Calculated properties

r²SCAN+U shifted to the HSE06 gap predicts that Mg$_{2}$FeO$_{3}$ (P-1) has a long-wavelength index of refraction of 1.86, a high-frequency dielectric constant of 3.46, a n at 589 nm of 1.89, a zero-frequency electronic birefringence Δn(0) of 0.041, a birefringence (λ = 589 nm) of 0.049 and an Abbe coefficient of 34. In the lab, Mg2FeO3 (phase not stated) shows a refractive index of 1.95 (at 589 nm).
r²SCAN+rVV10 shifted to the HSE06 gap gives SrAu2Te2 (I41/amd) a long-wavelength index of refraction of 2.72, a high-frequency dielectric constant of 7.40, a n at 589 nm of 3.03, a zero-frequency electronic birefringence Δn(0) of 0.236, a birefringence (λ = 589 nm) of 0.353 and a threshold energy for direct absorption of 1 per micrometer of 2.03 eV.
r²SCAN+rVV10 shifted to the HSE06 gap gives Cs$_{4}$AuCl$_{3}$ (Cmmm) a long-wavelength index of refraction of 1.73, a high-frequency dielectric constant of 3.00, a n at 589 nm of 1.79, a zero-frequency electronic birefringence Δn(0) of 0.004, a birefringence (λ = 589 nm) of 0.008 and an Abbe coefficient of 19.
r²SCAN shifted to the HSE06 gap predicts that Zn$_{2}$SnSiP$_{4}$ (I-4) has a long-wavelength index of refraction of 3.08, a high-frequency dielectric constant of 9.49, a n at 589 nm of 3.47, a zero-frequency electronic birefringence Δn(0) of 0.001, a birefringence (λ = 589 nm) of 0.000 and a threshold energy for direct absorption of 1 per micrometer of 2.42 eV.
r²SCAN shifted to the HSE06 gap with spin–orbit coupling predicts that NaAcPo$_{2}$ (R-3m) has a long-wavelength index of refraction of 2.82, a high-frequency dielectric constant of 7.98, a n at 589 nm of 3.80, a zero-frequency electronic birefringence Δn(0) of 0.158, a birefringence (λ = 589 nm) of 0.844 and a threshold energy for direct absorption of 1 per micrometer of 1.71 eV.
r²SCAN+rVV10 shifted to the HSE06 gap predicts that Ra2BiAt (R-3m) has a long-wavelength index of refraction of 2.67, a high-frequency dielectric constant of 7.12, a n at 589 nm of 2.84, a zero-frequency electronic birefringence Δn(0) of 0.069, a birefringence (λ = 589 nm) of 0.379 and a threshold energy for direct absorption of 1 per micrometer of 1.23 eV.
r²SCAN+rVV10 shifted to the HSE06 gap predicts that In2Se2S (C2/m) has a long-wavelength index of refraction of 2.64, a high-frequency dielectric constant of 6.98, a n at 589 nm of 2.97, a zero-frequency electronic birefringence Δn(0) of 0.182, a birefringence (λ = 589 nm) of 0.149 and a threshold energy for direct absorption of 1 per micrometer of 2.20 eV.
r²SCAN+rVV10 shifted to the HSE06 gap gives Tl3GdS3 (P21/m) a long-wavelength index of refraction of 2.77, a high-frequency dielectric constant of 7.65, a n at 589 nm of 3.15, a zero-frequency electronic birefringence Δn(0) of 0.074, a birefringence (λ = 589 nm) of 0.167 and a threshold energy for direct absorption of 1 per micrometer of 2.32 eV.
r²SCAN shifted to the HSE06 gap gives Bi$_{4}$NiS$_{7}$ (C2/m) a long-wavelength index of refraction of 3.36, a high-frequency dielectric constant of 11.3, a n at 589 nm of 4.15, a zero-frequency electronic birefringence Δn(0) of 0.447, a birefringence (λ = 589 nm) of 0.884 and a threshold energy for direct absorption of 1 per micrometer of 1.89 eV.
r²SCAN+rVV10 shifted to the HSE06 gap gives C$_{8}$H$_{7}$BrN$_{4}$ (Pca2$_{1}$) a long-wavelength index of refraction of 1.83, a high-frequency dielectric constant of 3.34, a n at 589 nm of 1.88, a zero-frequency electronic birefringence Δn(0) of 0.441, a birefringence (λ = 589 nm) of 0.508 and an Abbe coefficient of 19.
r²SCAN shifted to the HSE06 gap gives Li$_{2}$PaSbO$_{6}$ (R-3) a long-wavelength index of refraction of 1.92, a high-frequency dielectric constant of 3.68, a n at 589 nm of 1.95, a zero-frequency electronic birefringence Δn(0) of 0.060, a birefringence (λ = 589 nm) of 0.064 and an Abbe coefficient of 41.
r²SCAN+rVV10 shifted to the HSE06 gap gives CsTlCl$_{3}$ (I4/m) a long-wavelength index of refraction of 1.99, a high-frequency dielectric constant of 3.98, a n at 589 nm of 2.40, a zero-frequency electronic birefringence Δn(0) of 0.034, a birefringence (λ = 589 nm) of 0.095 and a threshold energy for direct absorption of 1 per micrometer of 2.38 eV.